DFT results

With PBEsol, we obtain for Ba2LaRuO6 (R-3, #148) (remark: not the ground state) a unit cell volume (hexagonal axes, Z = 3) of 459.5 Å³.
With r2SCAN+D4, we obtain for LiMg2Ag (Fm-3m, #225) a unit cell volume of 288.3 Å³ and a number of formula units Z of 4.
Calculations on Ba2BiTaO6 (I4/m, #87) with PBEsol yield a unit cell volume of 313.5 Å³ and a number of atoms in the cell of 20.
With r²SCAN, we obtain for YBiO4 (I4_1/amd, #141) a unit cell volume (Z = 4) of 374.1 Å³ and a volume per atom of 15.59 Å³.
With PBEsol, we obtain for HfTi2N3 (P-3m1) a unit cell volume of 60.14 Å³ and a number of atoms in the cell of 6.
Calculations on HfZr2TiO8 (Cmm2, #35) with MACE-MPA-0 (machine-learned potential) yield a unit cell volume of 300.2 Å³ and a number of formula units Z of 2.
With r2SCAN+rVV10, we obtain for C13H2 (P-1, #2) a unit cell volume of 263.1 Å³ and a number of atoms in the cell of 30.
With PBEsol, we obtain for In2Al2AsSb3 (Pmm2, #25) a unit cell volume of 241.0 Å³ and a number of formula units Z of 1.
With PBEsol, we obtain for ordered Cd0.5Zn0.5S (I-42d, #122) a unit cell volume of 348.5 Å³ and a number of atoms in the cell of 16.
Calculations on Ag3NiCl6 (R-3) with r2SCAN+U yield a unit cell volume (hexagonal axes) of 1334 Å³, a number of formula units Z of 6 and a volume per atom of 22.23 Å³.
With PW91, we obtain for AgCuPt (P3m1, #156) a unit cell volume of 45.51 Å³ and a number of formula units Z of 1.
Calculations on NaCl-type yttrium monoselenide with PBEsol yield a unit cell volume (Z = 4) of 184.3 Å³.
Calculations on Ag2SiTe3 (P21/c) with SevenNet-0 (machine-learned potential) yield a unit cell volume of 715.8 Å³ and a number of atoms in the cell of 24.
With PBEsol, we obtain for tetragonal germanium phosphide a unit cell volume (4 atoms) of 70.00 Å³.
Calculations on LaTiOSe2 (C2/m, #12) with r²SCAN yield a unit cell volume of 396.6 Å³, a number of atoms in the cell of 20 and a volume per atom of 19.83 Å³.
Calculations on NiZn (C2/m, #12) with PET-OMat-S (machine-learned potential) yield a unit cell volume of 48.06 Å³, a number of formula units Z of 2 and a volume per atom of 12.01 Å³.